DFT results

r²SCAN+rVV10 run on schafarzikite-type ZnSb₂O₄ finished: unit cell volume = 425.6 Å³, number of formula units Z = 4
DFT-r2SCAN run on LiSrGa (I4/mmm) finished: volume of the conventional unit cell = 315.6 Å³, number of formula units Z = 4
DFT-r2SCAN run on Ba3SrTa2O9 (P-3m1) finished: unit cell volume (15 atoms) = 233.1 Å³
r²SCAN+SOC run on MnP-type WP finished: unit cell volume (Z = 4) = 116.3 Å³, volume per atom = 14.54 Å³